DFT results

r²SCAN shifted to the HSE06 gap run on Ge1 Mg6 Sn2 in P-3m1 finished: calculated onset–gap separation (E_onset − E_gap) = 1.04 eV, threshold energy for direct absorption of 10 per micrometer = 2.20 eV, coefficient of direct absorption for 589 nm light = 6.2 per μm, ideal PCE at 0.5 μm absorber thickness (direct transitions only) = 3.0 %
r²SCAN+rVV10 shifted to the HSE06 gap run on Au1 Cl3 in P21/c finished: calculated onset–gap separation (E_onset − E_gap) = 0.28 eV, threshold energy for direct absorption of 10 per micrometer = 2.80 eV, coefficient of direct absorption for 589 nm light = 0.00 per μm, ideal PCE at 0.5 μm absorber thickness (direct transitions only) = 9.4 %
r²SCAN+rVV10 shifted to the HSE06 gap run on Au1 Cl6 I1 in P-1 finished: calculated onset–gap separation (E_onset − E_gap) = 0.27 eV, threshold energy for direct absorption of 10 per micrometer = 2.21 eV, coefficient of direct absorption for 589 nm light = 5.4 per μm, ideal PCE at 0.5 μm absorber thickness (direct transitions only) = 20.5 %
r²SCAN shifted to the HSE06 gap run on Ce1 N3 Pu1 Sr1 in P21/m finished: calculated onset–gap separation (E_onset − E_gap) = 0.02 eV, threshold energy for direct absorption of 10 per micrometer = 0.98 eV, coefficient of direct absorption for 589 nm light = 20 per μm, ideal PCE at 0.5 μm absorber thickness (direct transitions only) = 30.0 %
r²SCAN shifted to the HSE06 gap run on Ge1 N5 Nb1 Tb2 in Cmc21 (remark: 4f levels left out) finished: calculated onset–gap separation (E_onset − E_gap) = 0.46 eV, threshold energy for direct absorption of 10 per micrometer = 2.38 eV, coefficient of direct absorption for 589 nm light = 7.1 per μm, ideal PCE at 0.5 μm absorber thickness (direct transitions only) = 21.1 %
r²SCAN+rVV10 shifted to the HSE06 gap run on Ac1 In1 Te2 in R-3m finished: calculated onset–gap separation (E_onset − E_gap) = 1.00 eV, threshold energy for direct absorption of 10 per micrometer = 2.73 eV, coefficient of direct absorption for 589 nm light = 2.1 per μm, ideal PCE at 0.5 μm absorber thickness (direct transitions only) = 10.1 %
r²SCAN shifted to the HSE06 gap run on O7 Ru1 Sm3 in Amm2 (remark: 4f levels left out) finished: calculated onset–gap separation (E_onset − E_gap) = 0.12 eV, threshold energy for direct absorption of 10 per micrometer = 3.06 eV, coefficient of direct absorption for 589 nm light = 0.00 per μm, ideal PCE at 0.5 μm absorber thickness (direct transitions only) = 9.3 %
r²SCAN+U+rVV10 shifted to the HSE06 gap run on NaVBr4 in P-1 finished: calculated onset–gap separation (E_onset − E_gap) = 0.17 eV, threshold energy for direct absorption of 10 per micrometer = 2.90 eV, coefficient of direct absorption for 589 nm light = 0.00 per μm, ideal PCE at 0.5 μm absorber thickness (direct transitions only) = 10.0 %